NaAg3O2 [Ibam]; r2SCAN; wave-like tunneling fraction of the lattice thermal conductivity at 300 K calculated with r2SCAN: 9 %; r2SCAN Boltzmann-transport lattice thermal conductivity anisotropy (highest/lowest direction) at 300 K: 2.43; minimum over directions of the lattice thermal conductivity κl at 300 K from r2SCAN Boltzmann transport: 1.38 W/(m·K); mean fractional phonon linewidth ⟨Γ/ω⟩ at T = 300 K from r²SCAN: 2.7 %; highest principal lattice thermal conductivity (LTC) at 300 K from an r2SCAN phonon BTE calculation: 3.35 W/(m·K); phonon MFP at 50% of cumulative κL at 300 K from the Boltzmann transport equation with r2SCAN: 7.4 nm